Computed values

Task: estimate the r2SCAN+rVV10 result for VCo4Ga3 intermetallic (No. 65) (Cmmm ordering, 33% unlike pairs) (remark: doubtful: it includes the strain energy of another functional's geometry).
Answer: energy relative to the I4/mmm order 30.31 meV/atom